Computed values

With r2SCAN, we obtain for the (001) surface of monoclinic BaInNi (C2/m, #12) (top layer Ba, then In) a Δz of surface Ba (positive away from the slab center) of -0.06 angstrom.